Calculated properties

* Au1 Bi2 Nd1 in #129: r2SCAN+rVV10 unit-cell volume (Z = 2) 214.1 Å³
* Cd6 Se7 Sn1 in #139: DFT-PBE unit cell volume 676.2 Å³, number of atoms in the cell 28, volume per atom 24.15 Å³
* Mo4 V3 in #139: PET-OMAD-S (machine-learned potential) cell volume (14 atoms) 198.9 Å³
* SbBP2 in P3m1: DFT (r2SCAN) unit-cell volume 81.33 Å³, number of formula units Z 1, volume per atom 20.33 Å³